compound & symmetry & functional & result \\
\hline
Tl3CdPu2S6 & C2/m, monoclinic & r2SCAN+rVV10 & unsigned on-site spin magnetic moment (Pu, w/ SOC) 4.18 μ_B \\
FeTa2F12 & P-1, triclinic & r2SCAN+U+rVV10 & unsigned on-site spin magnetic moment (Fe, w/ SOC) 3.46 μ_B; total spin moment M_spin with spin–orbit coupling (SOC) 4.00 μB per formula unit \\
Li2Fe3PtO8 & R-3m, rhombohedral & r2SCAN+U & unsigned on-site spin magnetic moment (Fe, w/ SOC) 3.90 μ_B; unsigned on-site spin magnetic moment (O, w/ SOC) 0.17 μ_B; total spin moment M_spin with spin–orbit coupling (SOC) 14.04 μB per formula unit \\
Mg3MoPt12 & P4/mmm, tetragonal & r2SCAN & unsigned on-site spin magnetic moment (Mo, w/ SOC) 0.45 μ_B \\
Fr2CoF6 & Fm-3m, cubic & r2SCAN+U & unsigned on-site spin magnetic moment (Co, w/ SOC) 0.91 μ_B; total spin moment M_spin with spin–orbit coupling (SOC) 1.00 μB per formula unit \\
CrTa2S6 & C2/m, monoclinic & r2SCAN+rVV10 & unsigned on-site spin magnetic moment (Cr, w/ SOC) 2.55 μ_B; total spin moment M_spin with spin–orbit coupling (SOC) 2.63 μB per formula unit \\
KLiCeI5 & C2/c, monoclinic & r2SCAN+U & unsigned on-site spin magnetic moment (Ce, w/ SOC) 1.02 μ_B \\
PaHTe & P-6m2 & r2SCAN & unsigned on-site spin magnetic moment (Pa, w/ SOC) 0.98 μ_B \\